Simulation summary

According to r2SCAN+rVV10, BaIn2P2 [P2/m] has an average volume of barium atoms by Bader partitioning of 27.2 Å3, an average volume of indium atoms by Bader partitioning of 24.6 Å3 and an average volume of phosphorus atoms by Bader partitioning of 30.5 Å3.

At the r2SCAN+U level, CaMnSnO4 (010) [Pmc21] shows a surface energy of 1.1 J/m2.

According to r2SCAN with spin–orbit coupling, Na2Cu(SeO4)2 [P-1] has an orbital moment of Cu with magnetisation in the [1 −0.10 0.26] direction of 0.026 Bohr magnetons and an orbital moment of Cu with magnetisation in the [−0.16 1 −0.34] direction of 0.027 Bohr magnetons.

At the PET-OMat-S (machine-learned potential) level, ordered Sc0.25Ga0.25Al0.5N [Cmmm] shows an atomic volume of 10 A^3/atom.